DFT results

trigonal molybdenum sulfide selenide in #164
functional: r²SCAN+rVV10
remark: the crystal is unstable
negative of the reaction energy for O<sub>2</sub> uptake: 4.30 eV per molecule

trigonal BaGeTeO<sub>6</sub> in #149
functional: r2SCAN
r.m.s. amplitude of thermal vibration of Ba along the c-axis at T = 298 K: 0.076 angstrom
r.m.s. amplitude of thermal vibration of Ba transverse to the c-axis at T = 298 K: 0.099 angstrom
r.m.s. amplitude of thermal vibration of Ge along the c-axis at T = 298 K: 0.082 angstrom
r.m.s. amplitude of thermal vibration of Ge transverse to the c-axis at T = 298 K: 0.064 angstrom
r.m.s. amplitude of thermal vibration of Te along the c-axis at T = 298 K: 0.076 angstrom
r.m.s. amplitude of thermal vibration of Te transverse to the c-axis at T = 298 K: 0.060 angstrom

rhombohedral ScHI<sub>2</sub> in #160
functional: LDA
m<sub>h</sub>* (harmonic average over directions): 1.328 mₑ

amorphous As29Ge16Si13Te42
functional: r²SCAN+rVV10
remark: a learned potential made the glass
mass density (ρ): 4.83 g/cc

RbHo2Cu3S5 in Cmcm
functional: r2SCAN
modulus of rigidity (G): 35.9 GPa
tensile modulus: 89.8 GPa
Poisson's coefficient ν: 0.25
calculated density: 5.70 g/cc
hydrostatic bulk modulus: 59.9 GPa
universal anisotropy index A^U: 0.34

hexagonal Ho<sub>6</sub>MnTe<sub>2</sub> in #189
functional: r²SCAN+rVV10
single-axis rms displacement u<sub>rms</sub> (Ho, 0 K): 0.036 angstrom
single-axis rms displacement u<sub>rms</sub> (Mn, 0 K): 0.048 angstrom
single-axis rms displacement u<sub>rms</sub> (Te, 0 K): 0.038 angstrom

WPt2Ge3 in Pmc21
functional: r2SCAN
cell volume per atom: 15.9 Å³/atom

orthorhombic YMoN<sub>3</sub> in #63
functional: r2SCAN
elastic stiffness C11: 316 GPa
elastic stiffness C12: 120 GPa
elastic stiffness C13: 103 GPa
elastic stiffness C22: 230 GPa
elastic stiffness C23: 60.4 GPa
elastic stiffness C33: 301 GPa

rhombohedral YRhH<sub>6</sub> in #166
functional: r2SCAN
C33: 135.6 GPa
C44: 37.71 GPa
Poisson's ratio ν<sub>H</sub> in the Hill approximation: 0.254
longitudinal wave velocity of the polycrystalline aggregate: 5.410 km/s
transverse elastic wave velocity in the polycrystal: 3.109 km/s
Debye temperature from elastic constants: 509.7 K

Ca2IrZnN in P4/mmm
functional: r2SCAN
bulk resistivity times mean free path along the axis where the product is largest: 21.8 ×10⁻¹⁶ Ω m²

Cs2CoS2 in Ibam
functional: r²SCAN+rVV10
band gap pressure coefficient: -40.9 meV/GPa
calculated band gap volume deformation potential: 1.04 eV
calculated direct band gap deformation potential ∂E<sub>g</sub>,dir/∂ln V: 0.93 eV
volume dependence of the magnetic moment, ∂ln m/∂ln V: 0.18
hydrostatic bulk modulus: 25.4 GPa

Cs3CoCl7 in P21/c
functional: r²SCAN+U+rVV10
net magnetization: 0.035 T

GaAlNAs in Pmn21
functional: MACE-MPA-0 (machine-learned potential)
cell volume per atom: 16.5 Å³/atom

hexagonal YScCSe in #187
functional: PBEsol
lowest optical-branch frequency at the BZ center (negative for an imaginary mode): 83.31 cm⁻¹

Ba4SnS5 in R-3m, (10-110) surface
functional: band alignment in G0W0 (on r²SCAN's bands)
remark: the crystal distorts in a learned potential
surface G₀W₀ ionisation potential (IP): 4.74 eV
surface G0W0 electron affinity: 2.35 eV

monoclinic PaGeO<sub>4</sub>Cl in #12
functional: r²SCAN shifted to the HSE06 gap
static index of refraction (electronic only): 1.97
ion-clamped dielectric constant: 3.89
n(589 nm): 2.02
long-wavelength Δn: 0.110
optical anisotropy Δn (589 nm): 0.127
reciprocal dispersive power: 25

Cs5Au4At in I4/m
functional: r2SCAN
formation energy relative to the convex hull: 63 meV per atom
calculated density: 5.37 g/cc
formation energy per atom including spin-orbit coupling: -0.476 eV per atom

(010)-oriented wurtzstannite Cu<sub>2</sub>MnGeSe<sub>4</sub> surface, terminated by 2 Se over 2 Cu
functional: r2SCAN
γ<sub>surf</sub>: 0.21 J m⁻²

tetragonal VFeAu in #107
functional: r2SCAN
ε<sub>2</sub> at 0.5 eV excluding the intraband (Drude) term: 24
ε<sub>2</sub> at 0.75 eV excluding the intraband (Drude) term: 29
ε<sub>2</sub> at 1 eV excluding the intraband (Drude) term: 30
ε<sub>2</sub> at 1.25 eV excluding the intraband (Drude) term: 32
ε<sub>2</sub> at 1.5 eV excluding the intraband (Drude) term: 26
ε<sub>2</sub> at 2 eV excluding the intraband (Drude) term: 28

rhombohedral Ba<sub>2</sub>NiPt<sub>6</sub>Si in #166
functional: r2SCAN
calculated band gap: 0.00 eV

monoclinic C<sub>12</sub>H<sub>14</sub>N<sub>4</sub>O<sub>4</sub>Zn in #15
functional: r²SCAN+rVV10
number of electrons in occupied 2p states per N atom: 3.4
occupied N 2p band center relative to the valence band maximum: -4.85 eV
number of electrons in occupied 1s states per H atom: 0.7
occupied H 1s band center relative to the valence band maximum: -5.84 eV

Mg3Ag4In in R-3m, (0001) surface
functional: r²SCAN+rVV10
E<sub>vac</sub> − E<sub>F</sub>: 4.38 eV

orthorhombic Cu<sub>2</sub>MgSiSe<sub>2</sub>S<sub>2</sub> in #31
functional: HSE06+D3
calculated smallest direct gap: 2.63 eV
calculated density: 4.25 g/cc
E<sub>compound</sub> − E<sub>competing</sub> phases: 23 meV per atom

rhombohedral BiInF<sub>6</sub> in #148, p-type conduction
functional: r²SCAN with spin–orbit coupling
absolute Seebeck coefficient S(T = 600 K) at doping level N = 1e+18 cm⁻³: 764 μV K⁻¹
absolute Seebeck coefficient S(T = 600 K) at doping level N = 1e+19 cm⁻³: 566 μV K⁻¹
absolute Seebeck coefficient S(T = 600 K) at doping level N = 1e+20 cm⁻³: 368 μV K⁻¹
absolute Seebeck coefficient S(T = 600 K) at doping level N = 1e+21 cm⁻³: 172 μV K⁻¹

orthorhombic PtSnS<sub>3</sub> in #62
functional: r²SCAN+rVV10
ε<sub>2</sub> at 3 eV excluding the intraband (Drude) term: 15
ε<sub>2</sub> at 5 eV excluding the intraband (Drude) term: 7.7

tetragonal Zr<sub>3</sub>Pd<sub>4</sub>Bi<sub>2</sub>Sb<sub>2</sub> in #121
functional: r2SCAN
m*<sub>DOS</sub> (electrons): 1.1 mₑ
effective DOS N<sub>c</sub> (T = 300 K): 2.7e+19 per cm³
E<sub>CB2</sub> − E<sub>CB1</sub>: 0.00 eV
effective mass (holes): 0.76 mₑ
density-of-states mass m<sub>d</sub>* for holes: 2.4 mₑ
300 K effective density of valence-band states N<sub>V</sub>: 9.1e+19 per cm³

orthorhombic ruthenium sesquisilicide, Ru vacancy, growth environment most conducive to this defect, lattice site 4c (0, 0.04, 0.25)
functional: r²SCAN with HSE06 band edges
remark: further charges may be stable
defect formation energy at the valence band maximum (q = +2): 1.10 eV
defect formation energy at the valence band maximum (q = 0): 2.31 eV
defect formation energy at the valence band maximum (q = -2): 3.55 eV

Y2O2(O2) in C2/m
functional: r2SCAN
lattice thermal conductivity along the most conductive direction at 300 K (BTE, r2SCAN): 18.69 W m-1 K-1

monoclinic RbPuO(AsO<sub>4</sub>) in #15
functional: r²SCAN+U
EFG tensor eigenvalue V<sub>zz</sub> for Rb: -5.65 ×10²¹ V/m²
asymmetry parameter η of the Rb EFG tensor: 0.63
Rb quadrupolar coupling magnitude: 18.2 MHz
frequency of the uppermost Rb NQR line: 9.71 MHz
EFG tensor eigenvalue V<sub>zz</sub> for As: -1.09 ×10²¹ V/m²
asymmetry parameter η of the As EFG tensor: 0.78

inverse spinel NiFe2O4 in Imma
functional: r²SCAN+U
thermal-conductivity-weighted median phonon mean free path Λ<sub>50</sub> at 300 K (Boltzmann transport, r2SCAN with Hubbard U): 175.5 nm
Γ<sub>4ph</sub>/Γ<sub>total</sub> of heat-carrying phonons at 300 K (r2SCAN+U, BTE): 3.7 %
Δκ<sub>lat</sub>/κ<sub>lat</sub> on full isotopic enrichment of every element (r2SCAN+U, 300 K): 1.0 %

chalcopyrite cadmium germanium phosphide in #122, +1.5% (001) biaxial strain
functional: HSE06
calculated smallest valence-to-conduction band gap at the same k-point: 1.588 eV
E<sub>strained</sub> − E<sub>unstrained</sub>: 3.017 meV per atom
mean in-plane stress (negative in compression): 1.457 GPa
observed: unstrained CdGeP2 (chalcopyrite, I-42d): band gap 1.72 eV (298 K, direct)

monoclinic Y<sub>2</sub>Zr<sub>3</sub>Si<sub>4</sub> in #14
functional: r2SCAN
reflectance at a wavelength of 450 nm: 42 %
reflectance at a wavelength of 550 nm: 44 %
reflectance at a wavelength of 633 nm: 46 %
reflectance at a wavelength of 650 nm: 46 %